Simulation summary

crystal; symmetry; theory; remark; magnetic moment [μB/formula unit]
Ra2SrF6; I4/mmm; HSE06; -; 0.00
tetragonal Ge2 Ru2 Sm1; I4/mmm; PBE; 4f moments left out; 0.00
rhombohedral Br6 Ge1 Mn1 Na2; R3; r2SCAN+U+rVV10; -; 0.00
tetragonal As2 Si1 Zn1; P4̄m2; r2SCAN+rVV10; -; 0.00
orthorhombic Np1 O3 Ra1; Imma; PBE; -; 3.0
tetragonal Fe1 Li2 Ni1 O4; I4̄m2; PBEsol; other calculations of this phase find no net moment; 3.38
triclinic Cu1 Mg1 Zn3; P1; r2SCAN; -; 0.00
rhombohedral Co3 Ir1 Y2; R3̄m; HSE06; other calculations of this phase find no net moment; 4.36
orthorhombic Gd1 Mn2 O6 Sr1; Cmmm; PBE+U; another spin order may be lower; 14.0
rhombohedral Cd2 P2 Se6; R3̄; r2SCAN+rVV10; -; 0.00
orthorhombic C6 Cr1 Si4 Zr1; Pmm2; mTASK; another spin order may be lower; 1.94
orthorhombic Ir1 Sr1 Th1; Cmcm; r2SCAN+rVV10; -; 0.00
tetragonal I1 Nd1 O1; P4/nmm; PBE+D3; other calculations of this phase find no net moment; 3.05
Sc5As2; C2/c; r2SCAN; -; 1.45
trigonal Al1 Co1 Cu1; P3m1; PBEsol; "doubtful; another spin order may be lower"; 1.12
hexagonal F3 Pb2; P6₃/mmc; r2SCAN+rVV10; -; 0.00
tetragonal Ge2 Ru5 Ti1 V2; P4/nmm; r2SCAN; -; 0.00
rhombohedral Ru3 Sn2; R3̄m; SCAN; another spin order may be lower; 1.68
monoclinic H1 N3 O1 Si3; Pm; r2SCAN; -; 0.00
orthorhombic Cu1 Hf1 K1 S3; Cmcm; r2SCAN; -; 0.00
tetragonal Ba3 O8; I4/mmm; r2SCAN; the magnetic order is undecided; 0.00
NpP; P-6m2; AM05; another spin order may be lower; 3.78
hexagonal Co3 Fe1; P6̄m2; PBEsol; -; 7.4
cubic Rb₂SnI₆; -; PBE; -; 0.00
YFeO3; R-3c; PBE; other calculations of this phase find no net moment; 2.92
monoclinic Dy3 Ge4 Pt7; C2/m; r2SCAN; 4f moments left out; 0.00
monoclinic Co3 Fe1 Pt2; P2/c; r2SCAN; -; 9.63
orthorhombic Au1 Ni2 Pd1; Pmm2; PBEsol; another spin order may be lower; 1.49
tetragonal Fe1 Sm1 Sn1; P4/nmm; PBEsol; another spin order may be lower; 8.38
orthorhombic Co6 Mn6 Y1; Immm; r2SCAN; -; 14.47
hexagonal Al1 Co5; P6̄2m; MS-PBEl; -; 7.93
LiSrBi; P-6m2; HSE06; -; 0.00